Calculated properties

formula; space group; method; result
BeB2CN4; No. 31; DFT-r2SCAN; total magnetic moment per formula unit 0.00 μB
BaLaNbO5; No. 19; DFT-r2SCAN; total spin moment 0.00 μB per formula unit